Simulation summary

Task: estimate the HSE result for PbAuF3 in I4/mmm.
Answer: cell volume V (Z = 4) 358.4 Å³

Q: What does GGA-PBEsol give for NbMnCoAl in F-43m?
A: The unit-cell volume is 204.1 Å³ and the number of atoms in the cell is 16.

Task: estimate the GGA-PBEsol result for Cd4S3Se2Zn in Cm, monoclinic.
Answer: volume of the unit cell 494.7 Å³, number of formula units Z 2 and volume per atom 24.74 Å³

Task: estimate the GGA-PBE result for N2TiZr in P-6m2, hexagonal.
Answer: conventional cell volume 43.50 Å³ and number of formula units Z 1

Task: estimate the rev-vdW-DF2 result for InGaAlTe3 in Cm.
Answer: volume of the conventional unit cell 780.1 Å³ and number of formula units Z 4

Task: estimate the GGA-PBEsol result for As4CoP4Rh3 in P1, triclinic.
Answer: cell volume (Z = 1) 187.0 Å³ and volume per atom 15.58 Å³

Q: What does r²SCANh give for BaIn16O40Sr15 in P1, triclinic?
A: The conventional cell volume (72 atoms) is 1121 Å³.

Q: What does r²SCAN give for Al2Be3Pd in R-3m, rhombohedral?
A: The cell volume V (hexagonal axes, Z = 3) is 207.2 Å³ and the volume per atom is 11.51 Å³.

Task: estimate the SevenNet-0 (machine-learned potential) result for Ba2O6PbZr in P4/mmm, tetragonal.
Answer: unit cell volume 159.0 Å³ and number of formula units Z 1

Task: estimate the r²SCAN result for B3Na3O16Si5 in P21, monoclinic.
Answer: volume of the unit cell 612.4 Å³ and number of atoms in the cell 54

Task: estimate the r²SCAN+U result for La16Ni8O33 in I-4, tetragonal.
Answer: unit cell volume 1529 Å³ and number of formula units Z 2

Task: estimate the revTPSS result for OS3Si2 in C2, monoclinic.
Answer: conventional cell volume 248.6 Å³ and number of atoms in the cell 12